Compound & Space group & Method & Remark & Result \\
\hline
WPtAgAl & F-43m & WC & - & volume of the conventional unit cell (16 atoms) 245.3 Å³ \\
In2AlGaTe2Se2 & P1 & DFT-r2SCAN & - & volume of the conventional unit cell 240.6 Å³; number of formula units Z 1 \\
TiRuTe & F-43m & PET-MAD-S 1.6 (machine-learned potential) & - & volume of the conventional unit cell (Z = 4) 227.7 Å³; volume per atom 18.97 Å³ \\
Ni6AlGaSi4 & P6/mmm & DFT-PBEsol & - & volume of the conventional unit cell 153.9 Å³; number of formula units Z 1; volume per atom 12.83 Å³ \\
CeIrGe3 & I4mm & DFT-r2SCAN & - & volume of the conventional unit cell (10 atoms) 196.5 Å³ \\
SiSe2 & Ibam & rVV10 & doubtful: it relaxed to a cell whose proportions differ from the given one's by over 8% & volume of the conventional unit cell (Z = 4) 337.6 Å³; volume per atom 28.14 Å³ \\
ThPt2 & Pnma & DFT-PBE & - & volume of the conventional unit cell 256.8 Å³; number of atoms in the cell 12 \\
ScMgCd14 & P4/mmm & DFT-r2SCAN & - & volume of the conventional unit cell (Z = 1) 342.9 Å³; volume per atom 21.43 Å³ \\